With r²SCAN+rVV10, we obtain for a film of NaN3(01-12) (R-3m) on Bi2O2Se(101) (I4/mmm) a work of separation of 0.308 J/m², a shortest distance across of 2.51 Å and an interface dipole of -0.196 eV. Calculations on MgTiRhAl (F-43m) (at 600 K) with r²SCAN yield a median free path (heat carriers) of 17 nm, a median speed (heat carriers) of 3.2 km/s and a median lifetime (heat carriers) of 4.8 ps. Calculations on the (010) surface plane of YPtAl (Pnma) (8.7 Å thick) with vdW-DF2 yield a work function of 4.20 eV. With SevenNet-0+D3(BJ) (machine-learned potential), we obtain for ZrN2O6F2 (P-3m1) a formation energy of -1.07 eV/atom. Calculations on K3Mg2PdF9 (P-3m1) with r²SCAN yield an energy above hull of 15 meV/atom, a cohesive energy of 4.28 eV/atom and a density of 3.62 g/cm³. With HSE06, we obtain for willemite (zinc silicate) a calculated band gap of 4.78 eV. When it is measured, the band gap is 5.4 eV (willemite). Calculations on CuAu(101) deposited on RuB2(210) with r²SCAN+rVV10 yield a work of separation of 2.64 J/m², a work of adhesion (at most twice the metal's surface energy) of 2.64 J/m², a contact angle of 29 degrees and a spacing of 1.36 Å. Calculations on the (0001) surface of CuSb (P63/mmc) with r²SCAN+rVV10 yield a surface energy of 0.74 J/m2. Calculations on Pd5Se4 (P21/c) with PBEsol yield a resistivity rise at 300 K of 0.35 % per K, a resistivity at 77 K of 6.8 μΩ cm, a resistivity of 8nm wire along best of three axes at 300 K of 59 μΩ cm, a current weighted mean free path at 300 K of 7.0 nm, a Drude lifetime at 300 K of 17 fs and an electronic thermal conductivity by Wiedemann Franz at 300 K of 19 W/(m K). With r²SCAN, we obtain for the (100) surface plane of Nb4N5 (I4/m) a surface energy of 1.73 J/m2. With PBEsol, we obtain for CaPtCN (P4/nmm) a volume of 12.9 Å³/atom. Calculations on DyNiIn (P-62m) with r²SCAN yield an electrons per atom (filled shells, In 5p) of 2.3 and a band centre from the Fermi level (filled shells, In 5p) of -2.49 eV. With r²SCAN, we obtain for YAcGeO5 (C2/c) a quadrupole coupling size (Ge) of 14.3 MHz and a highest NQR line (Ge) of 2.37 MHz. Calculations on a sulfur atom occupying a fluorine lattice site (S_F) in tilasite (CaMg(AsO4)F) (growth conditions giving the lowest defect formation energy) with r²SCAN with HSE06 band edges (remark: further charges may be stable) yield a formation energy with Fermi level in mid gap of 4.17 eV. With r²SCAN+U+rVV10, we obtain for MgFeCl5 (C2/c) a calculated least direct gap of 2.18 eV. With rev-vdW-DF2, we obtain for ordered AlSe0.25S0.75 (Cm) a formation energy of -0.93 eV/atom.